Computed values

r2SCAN gives Sr$_{2}$PtSi$_{3}$ [P6/mmm] a convex hull distance ΔE$_{hull}$ of 0.0 meV per atom, an energy of cohesion of 4.70 eV atom⁻¹, a density of states at the Fermi level of 0.41 per eV per atom, a bare electronic specific heat coefficient γ of 5.76 mJ/(mol K²), a ρ of 5.47 g/cm^3 and a ΔE$_{f}$ with SOC of -0.811 eV atom⁻¹.
r2SCAN predicts that Ba$_{8}$PdAs$_{2}$ [C2/m] has a convex hull distance ΔE$_{hull}$ of 70 meV per atom, an energy of cohesion of 3.05 eV atom⁻¹, a density of states at the Fermi level of 0.71 per eV per atom, a bare electronic specific heat coefficient γ of 18.5 mJ/(mol K²) and a ρ of 4.17 g/cm^3.
r2SCAN predicts that TaCoB [Pnma] has a convex hull distance ΔE$_{hull}$ of 41 meV per atom, an energy of cohesion of 6.86 eV atom⁻¹, a density of states at the Fermi level of 0.64 per eV per atom, a bare electronic specific heat coefficient γ of 4.53 mJ/(mol K²), a ρ of 12.9 g/cm^3 and a ΔE$_{f}$ with SOC of -0.576 eV atom⁻¹.
r2SCAN gives La$_{3}$Ni [P2$_{1}$/m] a convex hull distance ΔE$_{hull}$ of 28 meV per atom, an energy of cohesion of 4.25 eV atom⁻¹, a density of states at the Fermi level of 1.11 per eV per atom, a bare electronic specific heat coefficient γ of 10.52 mJ/(mol K²) and a ρ of 6.36 g/cm^3.
r2SCAN predicts that Nb$_{4}$Mo$_{3}$Rh [Pmmm] has a convex hull distance ΔE$_{hull}$ of 11 meV per atom, an energy of cohesion of 6.22 eV atom⁻¹, a density of states at the Fermi level of 0.65 per eV per atom, a bare electronic specific heat coefficient γ of 12.32 mJ/(mol K²) and a ρ of 9.59 g/cm^3.
r2SCAN predicts that PbTiSbO6 [P-31c] has a convex hull distance ΔE$_{hull}$ of 78 meV per atom, an energy of cohesion of 4.98 eV atom⁻¹, a density of states at the Fermi level of 0.30 per eV per atom, a bare electronic specific heat coefficient γ of 6.30 mJ/(mol K²), a ρ of 6.72 g/cm^3 and a ΔE$_{f}$ with SOC of -1.928 eV atom⁻¹.
r2SCAN gives HfPd6Au2 [C2/m] a convex hull distance ΔE$_{hull}$ of 28 meV per atom, an energy of cohesion of 4.64 eV atom⁻¹, a density of states at the Fermi level of 0.33 per eV per atom, a bare electronic specific heat coefficient γ of 7.11 mJ/(mol K²), a ρ of 14.05 g/cm^3 and a ΔE$_{f}$ with SOC of -0.451 eV atom⁻¹.
r2SCAN gives SrMg$_{2}$InSi [I4mm] a convex hull distance ΔE$_{hull}$ of 6 meV per atom, an energy of cohesion of 2.84 eV atom⁻¹, a density of states at the Fermi level of 0.23 per eV per atom, a bare electronic specific heat coefficient γ of 2.75 mJ/(mol K²) and a ρ of 3.69 g/cm^3.
r2SCAN gives Ca$_{4}$Cu$_{2}$Al$_{3}$ [C2/m] a convex hull distance ΔE$_{hull}$ of 53 meV per atom, an energy of cohesion of 3.20 eV atom⁻¹, a density of states at the Fermi level of 0.48 per eV per atom, a bare electronic specific heat coefficient γ of 10.17 mJ/(mol K²) and a ρ of 2.83 g/cm^3.
r2SCAN gives MoPt2 [I4/mmm] a convex hull distance ΔE$_{hull}$ of 38 meV per atom, an energy of cohesion of 6.01 eV atom⁻¹, a density of states at the Fermi level of 0.65 per eV per atom, a bare electronic specific heat coefficient γ of 4.59 mJ/(mol K²), a ρ of 17.69 g/cm^3 and a ΔE$_{f}$ with SOC of -0.336 eV atom⁻¹.
r2SCAN predicts that Sc$_{2}$Rh$_{2}$Ga$_{3}$Ge [Cm] has a convex hull distance ΔE$_{hull}$ of 40 meV per atom, an energy of cohesion of 4.74 eV atom⁻¹, a density of states at the Fermi level of 0.48 per eV per atom, a bare electronic specific heat coefficient γ of 8.96 mJ/(mol K²) and a ρ of 7.29 g/cm^3.
r2SCAN gives Mo$_{2}$IrPt [Pmmm] a convex hull distance ΔE$_{hull}$ of 29 meV per atom, an energy of cohesion of 6.33 eV atom⁻¹, a density of states at the Fermi level of 0.67 per eV per atom, a bare electronic specific heat coefficient γ of 6.36 mJ/(mol K²), a ρ of 16.07 g/cm^3 and a ΔE$_{f}$ with SOC of -0.312 eV atom⁻¹.
r2SCAN predicts that LaRhPdIn [P-3m1] has a convex hull distance ΔE$_{hull}$ of 30 meV per atom, an energy of cohesion of 4.73 eV atom⁻¹, a density of states at the Fermi level of 0.55 per eV per atom, a bare electronic specific heat coefficient γ of 5.16 mJ/(mol K²) and a ρ of 8.90 g/cm^3.
r2SCAN gives SrMgIn$_{2}$Ga$_{2}$ [P-3m1] a convex hull distance ΔE$_{hull}$ of 88 meV per atom, an energy of cohesion of 2.65 eV atom⁻¹, a density of states at the Fermi level of 0.43 per eV per atom, a bare electronic specific heat coefficient γ of 6.06 mJ/(mol K²) and a ρ of 5.46 g/cm^3.
r2SCAN gives LaMg$_{4}$Pd$_{2}$ [P4$_{2}$/mnm] a convex hull distance ΔE$_{hull}$ of 7 meV per atom, an energy of cohesion of 3.24 eV atom⁻¹, a density of states at the Fermi level of 0.50 per eV per atom, a bare electronic specific heat coefficient γ of 8.26 mJ/(mol K²) and a ρ of 4.99 g/cm^3.
r2SCAN gives LaY$_{3}$Ag$_{2}$ [P4/mmm] a convex hull distance ΔE$_{hull}$ of 32 meV per atom, an energy of cohesion of 3.86 eV atom⁻¹, a density of states at the Fermi level of 1.08 per eV per atom, a bare electronic specific heat coefficient γ of 15.24 mJ/(mol K²) and a ρ of 6.20 g/cm^3.
r2SCAN predicts that Ti$_{3}$Fe$_{2}$Sn$_{3}$ [P-62m] has a convex hull distance ΔE$_{hull}$ of 95 meV per atom, an energy of cohesion of 4.33 eV atom⁻¹, a density of states at the Fermi level of 0.35 per eV per atom, a bare electronic specific heat coefficient γ of 6.56 mJ/(mol K²), a ρ of 7.39 g/cm^3 and a ΔE$_{f}$ with SOC of -0.180 eV atom⁻¹.
r2SCAN gives SmCr$_{2}$Si$_{2}$ [I4/mmm] a convex hull distance ΔE$_{hull}$ of 0.0 meV per atom, a density of states at the Fermi level of 0.42 per eV per atom, a bare electronic specific heat coefficient γ of 4.90 mJ/(mol K²), a ρ of 5.89 g/cm^3 and a total mag. moment w/o 4f contribution of 0.00 μB per formula unit.
r2SCAN gives MnCo$_{3}$Ga$_{4}$ [P4/mmm] a convex hull distance ΔE$_{hull}$ of 39 meV per atom, an energy of cohesion of 3.78 eV atom⁻¹, a density of states at the Fermi level of 0.36 per eV per atom, a bare electronic specific heat coefficient γ of 6.80 mJ/(mol K²) and a ρ of 8.70 g/cm^3.
r²SCAN+rVV10 predicts that YScAsTe [R3m] has a convex hull distance ΔE$_{hull}$ of 64 meV per atom, an energy of cohesion of 5.14 eV atom⁻¹, a density of states at the Fermi level of 0.53 per eV per atom, a bare electronic specific heat coefficient γ of 5.04 mJ/(mol K²), a ρ of 5.66 g/cm^3 and a ΔE$_{f}$ with SOC of -1.610 eV atom⁻¹.
r2SCAN gives NbPd5As [P4/mmm] a convex hull distance ΔE$_{hull}$ of 55 meV per atom, an energy of cohesion of 4.63 eV atom⁻¹, a density of states at the Fermi level of 0.64 per eV per atom, a bare electronic specific heat coefficient γ of 10.64 mJ/(mol K²) and a ρ of 10.38 g/cm^3.
r2SCAN predicts that YCo9Ge4 [I4/mcm] has a convex hull distance ΔE$_{hull}$ of 53 meV per atom, an energy of cohesion of 4.62 eV atom⁻¹, a density of states at the Fermi level of 0.59 per eV per atom, a bare electronic specific heat coefficient γ of 19.6 mJ/(mol K²) and a ρ of 8.33 g/cm^3.
r2SCAN gives LaY11 [P6/mmm] a convex hull distance ΔE$_{hull}$ of 58 meV per atom, an energy of cohesion of 4.05 eV atom⁻¹, a density of states at the Fermi level of 1.08 per eV per atom, a bare electronic specific heat coefficient γ of 30.6 mJ/(mol K²) and a ρ of 4.54 g/cm^3.
r2SCAN predicts that Ag4Au2In3 [P-1] has a convex hull distance ΔE$_{hull}$ of 74 meV per atom, an energy of cohesion of 2.93 eV atom⁻¹, a density of states at the Fermi level of 0.26 per eV per atom, a bare electronic specific heat coefficient γ of 5.58 mJ/(mol K²), a ρ of 11.42 g/cm^3 and a ΔE$_{f}$ with SOC of -0.097 eV atom⁻¹.
r2SCAN gives Sc5PdPt4 [P4/mmm] a convex hull distance ΔE$_{hull}$ of 16 meV per atom, an energy of cohesion of 5.93 eV atom⁻¹, a density of states at the Fermi level of 0.54 per eV per atom, a bare electronic specific heat coefficient γ of 12.8 mJ/(mol K²), a ρ of 10.4 g/cm^3 and a ΔE$_{f}$ with SOC of -1.210 eV atom⁻¹.
r2SCAN gives Sc6PtCu5 [Cmmm] a convex hull distance ΔE$_{hull}$ of 0.0 meV per atom, an energy of cohesion of 4.57 eV atom⁻¹, a density of states at the Fermi level of 0.60 per eV per atom, a bare electronic specific heat coefficient γ of 17.0 mJ/(mol K²), a ρ of 6.34 g/cm^3 and a ΔE$_{f}$ with SOC of -0.462 eV atom⁻¹.
r2SCAN predicts that Zr3CoN [Cmcm] has a convex hull distance ΔE$_{hull}$ of 0.0 meV per atom, an energy of cohesion of 6.28 eV atom⁻¹, a density of states at the Fermi level of 0.43 per eV per atom, a bare electronic specific heat coefficient γ of 5.10 mJ/(mol K²) and a ρ of 7.12 g/cm^3.
r2SCAN predicts that Co2Ni3Cu [P-3m1] has a convex hull distance ΔE$_{hull}$ of 70 meV per atom, an energy of cohesion of 4.50 eV atom⁻¹, a density of states at the Fermi level of 0.85 per eV per atom, a bare electronic specific heat coefficient γ of 11.94 mJ/(mol K²) and a ρ of 9.20 g/cm^3.
r²SCAN+rVV10 gives Y$_{8}$As$_{3}$PTe$_{4}$ [R-3m] a convex hull distance ΔE$_{hull}$ of 14 meV per atom, an energy of cohesion of 5.38 eV atom⁻¹, a density of states at the Fermi level of 0.40 per eV per atom, a bare electronic specific heat coefficient γ of 15.0 mJ/(mol K²), a ρ of 5.81 g/cm^3 and a ΔE$_{f}$ with SOC of -1.781 eV atom⁻¹.
r²SCAN+rVV10 gives Ag$_{3}$CdCl$_{8}$ [C2/m] a convex hull distance ΔE$_{hull}$ of 18 meV per atom, an energy of cohesion of 2.55 eV atom⁻¹, a density of states at the Fermi level of 0.35 per eV per atom, a bare electronic specific heat coefficient γ of 10.0 mJ/(mol K²) and a ρ of 4.16 g/cm^3.
r2SCAN predicts that Mg$_{5}$Cu [P4/mmm] has a convex hull distance ΔE$_{hull}$ of 39 meV per atom, an energy of cohesion of 2.08 eV atom⁻¹, a density of states at the Fermi level of 0.36 per eV per atom, a bare electronic specific heat coefficient γ of 5.10 mJ/(mol K²) and a ρ of 2.55 g/cm^3.
r²SCAN+rVV10 predicts that CuSn$_{2}$As$_{3}$ [Cc] has a convex hull distance ΔE$_{hull}$ of 0.0 meV per atom, an energy of cohesion of 3.47 eV atom⁻¹, a density of states at the Fermi level of 0.014 per eV per atom, a bare electronic specific heat coefficient γ of 0.18 mJ/(mol K²), a ρ of 5.77 g/cm^3 and a ΔE$_{f}$ with SOC of -0.092 eV atom⁻¹.